DFT results

1. RhPdZnAl in P4mm, at 6 GPa: optB88-vdW calculated VBM–CBM gap 0.0 eV
2. GaSe8TiV3 in R3m: DFT-HSE06 calculated VBM–CBM gap 0.9 eV
3. Cs2TlTaSe4 in I-42m: DFT-r2SCAN calculated VBM–CBM gap 2.7 eV
4. BaSnTe4Tl2 in I-42m: DFT-HSE06 calculated VBM–CBM gap 1.1 eV